Computed values

monoclinic GaScO3 (space group Cm, No. 8) | PBE | cell volume V (20 atoms) 233.1 Å³ | volume per atom 11.66 Å³
Nb2C (space group P-3m1) | r2SCAN | cell volume V 42.39 Å³ | number of formula units Z 1
Sc4HfNi5 (space group P4/mmm) | r2SCAN | cell volume V 156.9 Å³ | number of formula units Z 1
tetragonal TaCuAg2Te4 (space group P-42m, No. 111) | r²SCAN+rVV10 | cell volume V 237.5 Å³ | number of atoms in the cell 8